According to rVV10, CdSn2Br6 [C2/m] has a ρ of 4.964 g/cc, an avg. NN distance rNN of 2.851 Å, a lattice constant a of 14.77 Å, a cell parameter along the b axis of 4.212 Å, a length of lattice vector c of 8.926 Å and a β angle of the conventional unit cell of 91.97 degrees.

According to r2SCAN, TiVS3Se [Pm, No. 6] has a density of states N(E) averaged over approximately EF ± 0.2 eV of 0.325 states/eV per atom, a near-EF spin polarization of 76.19 % and a largest local spin magnetic moment μ_spin of 1.191 μ_B.

According to r2SCAN, Nb4MoIr5 [P4/mmm, No. 123] has an electronic density of states N(EF) with SO coupling of 0.78 per eV per atom.

At the r2SCAN with HSE06 band edges level, a largely disordered NbNi/amorphous Al2O3 gate stack, with 4.5 O/nm² at the interface (remark: a learned potential made the glass; doubtful) shows an EF − Ev at the interface of 4.143 eV.

According to HSE06, In2Al2P3As [R3m, No. 160] (+3% biaxial strain parallel to (0001)) has a computed direct band gap of 1.535 eV, a strain-induced change in total energy of 20.20 meV/atom and an average in-plane stress (tensile positive) of 4.374 GPa.

At the HSE06 level, the (010) surface of Hf2Ta3Si4 [P21/c] (10.2 Å film) shows a WF of 3.67 eV.

According to r2SCAN+rVV10, a Tb6FeSb2(10-10) slab [P-62m, No. 189] (Tb termination above Sb) has a surface formation energy of 1.09 J/m2.

According to r2SCAN, CsPt2B2 [C2/m, No. 12] has a V/N of 22.4 Å³/atom.